First-principles data

Formula, Space group, Method, Result
SnGe2C2, "Imm2, No. 44", r²SCAN, unit cell volume 323.3 Å³; number of atoms in the cell 20; volume per atom 16.17 Å³
InGa3P2Bi2, "P-4m2, No. 115", LDA, unit cell volume 208.6 Å³; number of atoms in the cell 8; volume per atom 26.07 Å³
TaSnS4, P2/m, r2SCAN+D3(BJ), unit cell volume (6 atoms) 131.6 Å³; volume per atom 21.93 Å³
BaSrHfTiO6, "Pmm2, No. 25", MACE-MPA-0 (machine-learned potential), unit cell volume (10 atoms) 137.7 Å³; volume per atom 13.77 Å³